Within optPBE-vdW, MgScCuZn (F-43m) is found to have a lowest optical phonon at the zone centre (negative if imaginary) of 108.7 cm⁻¹.